SG4 run on RuPt₅Al₆ (C2/m, No. 12) (remark: doubtful: the cell and its end members may not have kept one structure) finished: energy of mixing ΔE_mix (reference states: RuAl and PtAl, both in space group Pm3̄m) = -43.85 meV atom⁻¹